Computed values

DFT-LDA gives CaCoB₄ [Cmmm] an energy of formation of -0.43 eV per atom.
GGA-PBEsol gives Mg₄N₂BrI [R3̄m] an energy of formation of -0.93 eV per atom.
r2SCAN meta-GGA predicts that ErAg2In [Fm-3m] has an energy of formation of -0.41 eV per atom.
r2SCAN meta-GGA predicts that K2Rh2SnO6 [C2/m] has an energy of formation of -1.48 eV per atom.
r2SCAN meta-GGA gives antiperovskite Fe₃NiN an energy of formation of -0.05 eV per atom.
r2SCAN meta-GGA gives Ba3Zn3N4 [P-1] an energy of formation of -0.37 eV per atom.
PBE0 predicts that silver tantalate (AgTaO₃) [R3c] has an energy of formation of -2.11 eV per atom.
r2SCAN meta-GGA gives indium trifluoride (InF₃) [R3̄c] an energy of formation of -2.80 eV per atom. Measurements on it find a formation enthalpy of -1189 kJ/mol, or -3.081 eV/atom.
HSE06 hybrid DFT predicts that Y₂SnS [R3̄m] has an energy of formation of -1.46 eV per atom.
r2SCAN meta-GGA gives MgMnSc₄S₈ [R3m] an energy of formation of -1.91 eV per atom.
r2SCAN meta-GGA gives RbBe₂AsH₂ [Cmcm] an energy of formation of -0.40 eV per atom.
HSE06 hybrid DFT predicts that Fe₅Ni [P4/mmm] (remark: not the ground state) has an energy of formation of -0.05 eV per atom.